Calculations on Ag₆GeO₈S [I4₁/amd] with r²SCAN, harmonic yield a top of the phonon spectrum by r2SCAN of 1086 cm⁻¹, a lowest phonon among the waves that double the cell (negative if imaginary) by r2SCAN of 32 cm⁻¹, a ratio of the lowest phonon gap's upper edge to its lower (1 if there is no gap) by r2SCAN of 1.04 and a harmonic heat capacity per volume at 298 K by r2SCAN of 2.334 MJ/(m³·K).

With r²SCAN, harmonic, we obtain for AuPt₈Ac₃ [R3m] a top of the phonon spectrum by r2SCAN of 190 cm⁻¹, a lowest phonon among the waves that double the cell (negative if imaginary) by r2SCAN of 20 cm⁻¹, a ratio of the lowest phonon gap's upper edge to its lower (1 if there is no gap) by r2SCAN of 1.04, a root-mean-square displacement of Pt along one axis at 0 K by r2SCAN of 0.03206 Å, a mean force constant of Pt by r2SCAN of 135 N/m and a root-mean-square displacement of Pt along one axis at 298 K by r2SCAN of 0.083 Å.